Simulation summary

Task: estimate the SevenNet-l3i5 (machine-learned potential) result for LaAuAs (space group P63/mmc) (remark: doubtful: it relaxed to a cell whose proportions differ from the given one's by over 8%).
Answer: volume 24.0 Å3/atom

Task: estimate the r2SCAN+U result for CaMo2O4 (space group Cmcm).
Answer: volume 12.0 Å3/atom